Simulation summary

| Compound | Space group | System | Functional | Remark | Result |
|---|---|---|---|---|---|
| Li2Pb2Se3 | C2/m | - | PBEsol | - | density 6.382 g/cm³; mean distance to the nearest neighbour 2.606 Å; lattice constant b 4.321 Å; lattice constant c 6.850 Å; β of the conventional cell 117.3 °; mean distance from the Pb site to its 5 nearest neighbours 3.013 Å |
| Ca2AgGe | Fm-3m | - | r2SCAN | - | volume 24.0 Å³ per atom |
| IrIn6 | P4/mmm | - | HSE06 | - | lowest optical phonon at the zone centre (negative if imaginary) 30.83 cm⁻¹ |
| CaSnIrO6 | P-31c | (0001) facet, outermost layer a half-occupied layer of Ca, subsurface 3 O, from the bulk band edges | r2SCAN | - | surface electron affinity 4.29 eV |
| LuPuO4 | P4/mmm | - | r²SCAN+U | - | volume 12.2 Å³ per atom |
| Sc2RhIr | Fm-3m | - | r2SCAN | - | mean Bader basin volume (Sc) 9.7 Å³; mean Bader basin volume (Rh) 21.4 Å³; mean Bader basin volume (Ir) 25.3 Å³ |
| Ta3Nb2Au | P4/mmm | - | r2SCAN | - | formation energy -0.03 eV per atom |
| Ac2SeF4 | R-3m | - | HSE06 | - | theoretical band gap 4.74 eV |
| Ba2CaRuO6 | Fm-3m | - | PBEsol | not the ground state | elastic constant C44 47.10 GPa; largest spin moment on one atom 0.991 μB; Poisson's ratio (Hill average) 0.288; longitudinal speed of sound in a polycrystal 5.812 km/s; transverse speed of sound in a polycrystal 3.172 km/s; elastic Debye temperature 435.0 K |
| bixbyite In2O3 | Ia-3 | Ga on In's site next to a vacancy of In | PBE0 | the host may rearrange around Ga_In–v_In(+1); the host may rearrange around v_In(+1) | binding energy (positive if they attract) (Ga_In(0) + v_In(+1) → Ga_In–v_In(+1)) 0.43 eV |
| ScNiGa2 | Cmcm | - | r2SCAN | - | phonon energy below which half of the resistivity at 77 K lies 16 meV |
| MgLaLuSiO6 | R3 | - | PBEsol | doubtful: two programs disagree under PBEsol | shear modulus (Hill average) 95.19 GPa; Young's modulus (Hill average) 239.0 GPa; Poisson's ratio (Hill average) 0.255; longitudinal speed of sound in a polycrystal 6.330 km/s; transverse speed of sound in a polycrystal 3.628 km/s; elastic Debye temperature 546.0 K |